Compound  Symmetry  Theory  Result
BiLuTe3  R3m  r²SCAN+rVV10  n-type DOS effective mass 2.1 m_e; electron effective density of states (Nc) at 300 K 7.6e+19 cm⁻³; energy difference between the first and second conduction bands 0.12 eV; m_h* 0.56 m_e; effective hole mass for density of states calculations 0.76 m_e; valence band effective density of states N_v at 300 K 1.7e+19 cm⁻³
Na2HfSnSe4  P2/m  hybrid DFT (HSE06)  computed energy gap 0.33 eV